| Crystal | Space group | Method | Result |
|---|---|---|---|
| Nb$_{2}$MgO$_{3}$N$_{2}$ | Cmcm, orthorhombic | DFT-r2SCAN | volume of the unit cell (Z = 4) 401.3 Å³ |
| ZrCaN$_{2}$ | I4$_{1}$/amd, tetragonal | PET-OMAD-S (machine-learned potential) | unit cell volume (16 atoms) 205.9 Å³; volume per atom 12.87 Å³ |
| rhombohedral TiBaO$_{3}$ | - | DFT-PBEsol | volume of the unit cell (hexagonal axes, 15 atoms) 190.3 Å³ |
| NaCl-type SnS | - | DFT (LDA) | unit cell volume (8 atoms) 184.2 Å³ |
| Sc$_{2}$SbAs | P4/mmm, tetragonal | DFT-PBEsol | unit-cell volume 89.09 Å³; number of formula units Z 1 |
| Cr4AlB4 | Immm | DFT-r2SCAN | conventional cell volume 159.1 Å³; number of atoms in the cell 18 |
| CuPd$_{5}$P | P4/mmm, tetragonal | optPBE-vdW | unit cell volume (Z = 1) 106.0 Å³; volume per atom 15.14 Å³ |
| C11b CuHf$_{2}$ | - | rVV10 | volume of the unit cell 114.1 Å³; number of atoms in the cell 6 |
| MgSrSi | P$\bar{6}$m2, hexagonal | DFT-PBEsol | cell volume V 80.80 Å³; number of atoms in the cell 3; volume per atom 26.93 Å³ |
| Ag$_{2}$Te$_{2}$S | C2/m, monoclinic | r2SCAN+rVV10 | unit cell volume (20 atoms) 535.0 Å³; volume per atom 26.75 Å³ |
| AlGeO$_{2}$N | Cc, monoclinic | DFT-r2SCAN | unit cell volume 185.4 Å³; number of formula units Z 4; volume per atom 9.270 Å³ |
| Rb2PI5 | I4mm | DFT-HSE06 | unit-cell volume 740.0 Å³; number of atoms in the cell 16 |
| Al$_{2}$SrS$_{4}$ | Cccm, orthorhombic | HSEsol | unit cell volume (Z = 4) 639.2 Å³ |
| PbRb$_{2}$GeI$_{6}$ | Fm$\bar{3}$m, cubic | r2SCAN+rVV10 | unit cell volume (Z = 4) 1772 Å³; volume per atom 44.30 Å³ |
| Na2TiGeO5 | P4/nmm | DFT-r2SCAN | unit cell volume (Z = 2) 226.8 Å³ |
| ScS | P$\bar{6}$m2, hexagonal | HSE12+SOC | unit cell volume 35.71 Å³; number of formula units Z 1 |
| PtPdCe$_{4}$N$_{4}$ | Cmmm, orthorhombic | PET-OMat-S (machine-learned potential) | cell volume V (Z = 2) 325.0 Å³ |
| AuPSeS | P1 | r2SCAN+D3(BJ) | cell volume (Z = 2) 181.6 Å³; volume per atom 22.71 Å³ |
| Zn$_{5}$PbSe$_{6}$ | P3m1, trigonal | DFT-PBE | unit cell volume 309.7 Å³; number of formula units Z 1; volume per atom 25.81 Å³ |
| CuLa$_{2}$Ca | R$\bar{3}$m, rhombohedral | DFT-HSE06 | cell volume V (hexagonal axes) 419.3 Å³; number of atoms in the cell 12 |
| Ta$_{3}$S$_{2}$ | Aem2, orthorhombic | r2SCAN-L | conventional cell volume 738.8 Å³; number of atoms in the cell 40 |
| PbPt$_{2}$Si$_{2}$ | P6$_{3}$/mmc, hexagonal | DFT-HSE06 | cell volume 183.5 Å³; number of formula units Z 2; volume per atom 18.35 Å³ |
| Ga$_{2}$In$_{2}$PSb$_{3}$ | P3m1, trigonal | DFT-PBEsol | unit cell volume (8 atoms) 234.5 Å³ |
| Al4NAs3 | Amm2 | DFT-PBEsol | cell volume V (Z = 2) 305.1 Å³ |